{"compound": "C3S2Cl4", "space_group": "Pc", "method": "r2SCAN+D4", "unit cell volume [Å³]": 408.6, "number of formula units Z": 2}
{"compound": "ZnGaPS", "space_group": "R3m", "method": "PET-MAD-S 1.6+D3(BJ) (machine-learned potential)", "unit-cell volume (hexagonal axes) [Å³]": 235.8, "number of formula units Z": 3, "volume per atom [Å³]": 19.65}
{"compound": "CSi3O8", "space_group": "Fmm2", "method": "DFT (PBE)", "volume of the conventional unit cell [Å³]": 764.6, "number of atoms in the cell": 48}
{"compound": "α-CsCl", "space_group": "Pm-3m", "method": "PBE+D3(BJ)", "conventional cell volume [Å³]": 70.40, "number of atoms in the cell": 2}
{"compound": "YIn3O6", "space_group": "Pmc2_1", "method": "r2SCAN meta-GGA", "conventional cell volume [Å³]": 254.8, "number of formula units Z": 2}
{"compound": "V2PdC", "space_group": "R3m", "method": "PET-OMat-S (machine-learned potential)", "conventional cell volume (hexagonal axes, Z = 3) [Å³]": 143.6}
{"compound": "ScMo5", "space_group": "C2/m", "method": "MACE-MPA-0 (machine-learned potential)", "volume of the conventional unit cell (Z = 2) [Å³]": 196.5}
{"compound": "SrPbCdO2ICl", "space_group": "Cm", "method": "r2SCAN meta-GGA", "cell volume [Å³]": 343.4, "number of atoms in the cell": 14}
{"compound": "GaO", "space_group": "R-3", "method": "r2SCAN meta-GGA", "unit-cell volume (hexagonal axes) [Å³]": 556.6, "number of formula units Z": 18}
{"compound": "Rb4TeSSe4", "space_group": "Cm", "method": "SG4", "volume of the conventional unit cell [Å³]": 668.6, "number of formula units Z": 2, "volume per atom [Å³]": 33.43}
{"compound": "In2PCl", "space_group": "R-3m", "method": "PET-OMAD-S (machine-learned potential)", "conventional cell volume (hexagonal axes) [Å³]": 286.3, "number of atoms in the cell": 12, "volume per atom [Å³]": 23.86}
{"compound": "SrVB4", "space_group": "P6/mmm", "method": "DFT (PBEsol)", "unit cell volume [Å³]": 61.01, "number of atoms in the cell": 6}
{"compound": "chalcopyrite CdSiAs2", "method": "DFT (PBEsol)", "conventional cell volume [Å³]": 378.4, "number of atoms in the cell": 16}
{"compound": "CsLiCrO4", "space_group": "F-43m", "method": "SevenNet-l3i5 (machine-learned potential)", "volume of the unit cell (Z = 4) [Å³]": 572.6}
{"compound": "CuZr", "space_group": "Cm", "method": "MACE-MPA-0 (machine-learned potential)", "volume of the conventional unit cell [Å³]": 284.6, "number of formula units Z": 8, "volume per atom [Å³]": 17.79}
{"compound": "SrFe2(PO4)2", "space_group": "P2_1/c", "method": "r2SCAN+U", "volume of the conventional unit cell [Å³]": 641.7, "number of formula units Z": 4}
{"compound": "Nb3Be2", "space_group": "P4/mbm", "method": "r2SCAN meta-GGA", "volume of the unit cell [Å³]": 142.4, "number of atoms in the cell": 10, "volume per atom [Å³]": 14.24}
{"compound": "K4AuTlSn3", "space_group": "P1", "method": "r2SCAN meta-GGA", "volume of the unit cell [Å³]": 394.0, "number of atoms in the cell": 9}
{"compound": "Mn4Hg2S5Se", "space_group": "P3m1", "method": "PET-OMat-S (machine-learned potential)", "volume of the conventional unit cell [Å³]": 293.6, "number of formula units Z": 1}
{"compound": "NaMg3ZnPAs2", "space_group": "Pmm2", "method": "DFT-LDA", "volume of the conventional unit cell (8 atoms) [Å³]": 170.5, "volume per atom [Å³]": 21.31}
{"compound": "Ca2(O2)Cl2", "space_group": "C2/m", "method": "r2SCAN meta-GGA", "volume of the unit cell [Å³]": 240.5, "number of formula units Z": 2, "volume per atom [Å³]": 20.04}
{"compound": "double perovskite Cs2BiCuCl6", "method": "r2SCAN+rVV10", "cell volume V [Å³]": 1128, "number of atoms in the cell": 40}
{"compound": "MnNi", "space_group": "P4/mmm", "method": "revPBE", "unit-cell volume (Z = 1) [Å³]": 24.10, "volume per atom [Å³]": 12.05}
{"compound": "ScClIBr", "space_group": "C2", "method": "vdW-DF3-opt1", "unit cell volume [Å³]": 504.3, "number of atoms in the cell": 16}
{"compound": "Al2InGa3As6", "space_group": "P31m", "method": "MACE-MPA-0 (machine-learned potential)", "unit cell volume [Å³]": 295.1, "number of formula units Z": 1}
{"compound": "ilmenite-type MgSnO3", "space_group": "R-3", "method": "PET-OMat-S (machine-learned potential)", "volume of the conventional unit cell (hexagonal axes, 30 atoms) [Å³]": 352.0, "volume per atom [Å³]": 11.73}
{"compound": "CoPtNiSi3", "space_group": "Pmm2", "method": "r2SCAN+rVV10", "conventional cell volume [Å³]": 80.44, "number of formula units Z": 1, "volume per atom [Å³]": 13.41}
{"compound": "Ti5Rh", "space_group": "C2/m", "method": "DFT (PBE)", "volume of the conventional unit cell (12 atoms) [Å³]": 195.8}
{"compound": "Sc2Ni8AlIn", "space_group": "Immm", "method": "MACE-MPA-0 (machine-learned potential)", "unit cell volume [Å³]": 336.3, "number of atoms in the cell": 24}
{"compound": "Cd4TeS3", "space_group": "P-43m", "method": "PBEsol+D3(BJ)", "cell volume V [Å³]": 211.7, "number of formula units Z": 1}
{"compound": "BaMnP2S8", "space_group": "P-3", "method": "r2SCAN+rVV10", "cell volume V (12 atoms) [Å³]": 252.2, "volume per atom [Å³]": 21.02}
{"compound": "Te5Se", "space_group": "P2/c", "method": "r2SCAN meta-GGA", "unit cell volume [Å³]": 450.2, "number of formula units Z": 2}